Ba2GaO4 [I4/mmm] by LDA => N(E) within ~0.2 eV of E_F 1.263 states/eV per atom
La3PAs2 [Immm, #71], (001) facet, 12.9 Å film by BEEF-vdW => N(E) within ~0.2 eV of E_F 0.211 states/eV per atom
PtV3B4 [Pmmm, #47] by PBEsol => N(E) within ~0.2 eV of E_F 0.804 states/eV per atom, VRH shear modulus G 158.9 GPa, polycrystalline Young's modulus (Hill) 401.4 GPa, Poisson's ratio ν_H in the Hill approximation 0.263, longitudinal wave speed c_L in a polycrystal 7.512 km s⁻¹, v_t (polycrystal) 4.258 km s⁻¹
SnAu3Pd4 [I4/mmm, #139], (100) facet, 10.4 Å film by r²SCAN+D3(BJ) => N(E) within ~0.2 eV of E_F 0.303 states/eV per atom
Al3AgY4 [Pmm2, #25] by LDA => N(E) within ~0.2 eV of E_F 1.032 states/eV per atom
ZrYC2 [P4/mmm, #123], on the lattice of YZrN2 by HSE06 => N(E) within ~0.2 eV of E_F 0.354 states/eV per atom, average band velocity magnitude at E_F 7.357 10⁵ m/s
ZnCrTi2 [P4/mmm, #123], (110) facet, 6.5 Å film by r²SCAN => N(E) within ~0.2 eV of E_F 1.387 states/eV per atom
Nb2SiC [P63/mmc, #194], +2% biaxial strain in the (0001) plane, other dimensions held by OFR2 => N(E) within ~0.2 eV of E_F 0.349 states/eV per atom, strain energy per atom 14.09 meV per atom, mean in-plane stress σ_∥ (positive = tensile) 8.189 GPa
Co2Y2LaB2O3 [I4/mmm, #139] by r²SCAN+rVV10 => N(E) within ~0.2 eV of E_F 0.287 states/eV per atom
Ag6Ni [R-3m, #166] by PBEsol => N(E) within ~0.2 eV of E_F 0.382 states/eV per atom
NbW4 [I4/m] by r²SCAN => N(E) within ~0.2 eV of E_F 0.365 states/eV per atom
GaFe [Pm-3m, #221], on the lattice of AgGa by LDA => N(E) within ~0.2 eV of E_F 1.493 states/eV per atom, average band velocity magnitude at E_F 2.620 10⁵ m/s, spin polarization near the Fermi level -76.47 %, largest local spin magnetic moment μ_spin 2.407 Bohr magnetons
CuUAs2 [P4/nmm, #129] by LDA => N(E) within ~0.2 eV of E_F 1.795 states/eV per atom, spin polarization near the Fermi level 80.53 %, largest local spin magnetic moment μ_spin 1.789 Bohr magnetons
NbCaBa2S6 [C2/m, #12], at 1 GPa by r²SCAN => N(E) within ~0.2 eV of E_F 0.715 states/eV per atom
CuLa2Si3 [P-6m2, #187] by HSE06 => N(E) within ~0.2 eV of E_F 0.374 states/eV per atom
Al2Ir3Sr [P6/mmm, #191], on the lattice of SrIr3Ga2 by LDA (remark: doubtful) => N(E) within ~0.2 eV of E_F 0.503 states/eV per atom
Al4Nb2Nd [I4/mmm, #139] by PBEsol (remark: doubtful) => N(E) within ~0.2 eV of E_F 1.253 states/eV per atom, largest local spin magnetic moment μ_spin 3.175 Bohr magnetons
2H-NbS2 by N12 => N(E) within ~0.2 eV of E_F 0.925 states/eV per atom
A15 AuTa3, +0.5% biaxial strain in the (001) plane by r²SCAN => N(E) within ~0.2 eV of E_F 1.385 states/eV per atom, strain energy per atom 1.192 meV per atom, mean in-plane stress σ_∥ (positive = tensile) 2.248 GPa
MoSi2-type Au2Al [I4/mmm] by SOGGA => N(E) within ~0.2 eV of E_F 0.238 states/eV per atom, average band velocity magnitude at E_F 11.46 10⁵ m/s
AlV3 [Cmcm, #63] by HISS+SOC => N(E) within ~0.2 eV of E_F 0.214 states/eV per atom
InCu2Pt3 [Cmmm, #65], (010) facet, 12.1 Å film by r²SCAN+SOC => N(E) within ~0.2 eV of E_F 0.387 states/eV per atom
PdNiLaAs2 [I-4m2, #119], +1.5% biaxial strain in the (110) plane by HSE06 => N(E) within ~0.2 eV of E_F 0.276 states/eV per atom, strain energy per atom 4.145 meV per atom, mean in-plane stress σ_∥ (positive = tensile) 2.299 GPa
ZrHf2Se4Te2 [Cm, #8], at 8 GPa by LDA => N(E) within ~0.2 eV of E_F 0.247 states/eV per atom